When the (01-12) surface of SrGa2Sb2O7 (R32) (ending in half a plane of O over Sb, from the bulk band edges) is calculated with DFT-HSE06, the surface electron affinity is 2.4 eV.
We ran r2SCAN+rVV10 with HSE06 band edges on an Asᵢ center in tetragonal In₂AsP (I4̄2d, No. 122) (defect formation energy minimized over growth conditions) and found that its formation energy with Fermi level in mid gap is 2.62 eV.
We ran DFT-r2SCAN on monoclinic Zn₂PdBa₂ (C2/m, No. 12) and found that its electrons per atom (filled shells, Ba 5p) is 6.0, its band centre from the Fermi level (filled shells, Ba 5p) is -14.13 eV, its electrons per atom (filled shells, Pd 4d) is 9.7, its band centre from the Fermi level (filled shells, Pd 4d) is -2.89 eV, its electrons per atom (filled shells, Zn 3d) is 10 and its band centre from the Fermi level (filled shells, Zn 3d) is -7.43 eV.
We ran DFT-r2SCAN on triclinic Mn₈WZr₃ (P1, No. 1) and found that its states at Fermi level with spin-orbit coupling is 0.66 per eV per atom and its cohesive energy with spin-orbit coupling is 4.23 eV/atom.